Simulation summary

- PuPt2 in Fd-3m: WC spin polarization near E_F 85.69 %, maximum spin magnetic moment on a single atom 4.916 μB
- FeHf3Ir2 in P4/mmm, (001) in-plane biaxial strain of +2.4%, no out-of-plane cell relaxation: DFT-LDA spin polarization near E_F 24.42 %, maximum spin magnetic moment on a single atom 1.113 μB